Compound	Space group	System	Theory	Result
Cu6La5	Cmmm, #65	-	r²SCAN+DMFT at 600 K with a fixed double counting	magnetic ions' share of the states at the poorer edge of the gap by DMFT, taken as 0 if there is no gap or a wide band sets it 0.00 %; electronic heat capacity coefficient by DMFT 25.0 mJ/(mol K²)
Co5NiGe3	P63/mcm, #193	at 4 GPa	PBEsol+DMFT	electronic heat capacity coefficient γ 43.992 mJ/(mol K²)
Sn3ZnIr2Ba2	Cm, #8	-	DFT-r2SCAN	energy above hull 40 meV/atom; cohesive energy 4.23 eV/atom; states at Fermi level 0.43 per eV per atom; unenhanced Sommerfeld coefficient 8.08 mJ/(mol K²); density 8.63 g/cm³; formation energy with spin-orbit coupling -0.528 eV/atom
SnNi2Y	Pmma, #51	-	DFT-r2SCAN	energy above hull 38 meV/atom; cohesive energy 4.68 eV/atom; states at Fermi level 0.59 per eV per atom; unenhanced Sommerfeld coefficient 5.52 mJ/(mol K²); density 7.56 g/cm³; formation energy with spin-orbit coupling -0.505 eV/atom
Ru3CaB2	P6/mmm, #191	-	PBEsol+DMFT	electronic heat capacity coefficient γ 19.926 mJ/(mol K²)
Y2TaIr4Ge3	P-4m2	-	DFT-r2SCAN	energy above hull 59 meV/atom; cohesive energy 6.47 eV/atom; states at Fermi level 0.55 per eV per atom; unenhanced Sommerfeld coefficient 12.9 mJ/(mol K²); density 12.32 g/cm³; formation energy with spin-orbit coupling -0.834 eV/atom
AlNi	R-3m, #166	-	PBEsol+DMFT	electronic heat capacity coefficient γ 2.014 mJ/(mol K²)
MgIr4Ga3	R-3m	-	DFT-r2SCAN	energy above hull 0.0 meV/atom; cohesive energy 5.37 eV/atom; states at Fermi level 0.14 per eV per atom; unenhanced Sommerfeld coefficient 2.64 mJ/(mol K²); density 14.95 g/cm³; formation energy with spin-orbit coupling -0.504 eV/atom